DFT (r2SCAN) gives MoCrPt6 [P4/mmm] a total magnetic moment per formula unit of 4.66 μB. DFT (r2SCAN) gives InTe [C2/m] a magnetic moment of 0.00 μB per formula unit. DFT-PBEsol gives layered perovskite Sr2VO4 (remark: other calculations of this phase find no net moment) a total spin moment per formula unit of 0.82 μB. DFT-PBE predicts that Ba3Al8 [Immm] has a magnetic moment per formula unit of 0.00 μB. DFT (r2SCAN) predicts that Ni3In2Ga [P-6m2] has a total spin moment of 0.00 μB per formula unit. r2SCAN+rVV10 predicts that Si3H(NH2)NCl7 [P1] has a net moment per formula unit of 0.00 μB. r2SCAN+rVV10 gives BaSrBe4N4 [P4/mbm] a net magnetic moment per formula unit of 0.00 μB. MS-PBEl gives Ca4Pt2FeNiN2 [I4/mmm] (remark: another spin order may be lower) a magnetic moment of 1.99 μB/formula unit. DFT (r2SCAN) gives Th3P4-type La3Se4 a net moment of 0.00 μB/formula unit. DFT (r2SCAN) gives Ba2PdMoTe4 [P42/mcm] a total magnetic moment of 2.02 μB/formula unit. HSEsol gives Ca7Sn4VSe16 [C2/m] a magnetic moment per formula unit of 0.00 μB. hybrid DFT (HSE06) gives AgHg2GaS4 [I-42m] a total spin moment per formula unit of 0.00 μB.